compound; space group; method; remark; result
Rb2MnSn3O8; R3m; HSE06; -; net moment per formula unit 0.00 μB
LaMg3Ga2; Cmmm; r2SCAN; -; total magnetic moment 0.00 μB per formula unit
Ni4MnGe3; Im-3m; LDA; not the ground state; total magnetic moment 3.55 μB per formula unit
TiVAs; P-62m; r2SCAN; another spin order may be lower; net moment per formula unit 1.29 μB
Ni2ZrS4; P6_3/mmc; r2SCAN+rVV10; -; magnetic moment 0.00 μB/formula unit
Pb3InTe4; Fm-3m; r2SCAN+rVV10; -; total spin moment 0.00 μB per formula unit
ScMnNS; P4/mmm; PBEsol; another spin order may be lower; total spin moment 3.64 μB per formula unit
Mn4SbI5; P-1; r2SCAN+U; -; magnetic moment 0.00 μB per formula unit
Ca2MnTeO6; Fm-3m; r2SCAN+U; -; net magnetic moment 0.00 μB per formula unit
Co2SbVO6; Cmcm; PBE+U; -; magnetic moment 0.00 μB/formula unit
ZnBeS2; P3m1; vdW-DF3-opt2; -; magnetic moment per formula unit 0.00 μB
L21 Pd2HfIn; -; r2SCAN; -; magnetic moment 0.00 μB/formula unit